When Cs4Cu3O4 (No. 82) is calculated with r2SCAN+rVV10, the volume is 23.1 Å³ per atom.
We ran r2SCAN on antiperovskite Mn3AgN and found that its net magnetic moment is 2.19 μB per atom.